Computed values

CaIrN (P4/mmm); r²SCAN+rVV10; calculated density 8.42 g cm⁻³; decomposition energy (negative if stable) -60 meV atom⁻¹; atomization energy per atom 5.62 eV atom⁻¹; density of states at the Fermi energy 0.28 per eV per atom
BaFe$_{2}$P$_{2}$ (I4/mmm); PBE; calculated density 5.76 g cm⁻³; decomposition energy (negative if stable) -134 meV atom⁻¹; atomization energy per atom 4.58 eV atom⁻¹; density of states at the Fermi energy 0.53 per eV per atom